Simulation summary

- AgCaNaS4Sn (No. 82): vdW-DF3-opt2 volume of the unit cell (Z = 2) 428.3 Å³, volume per atom 26.77 Å³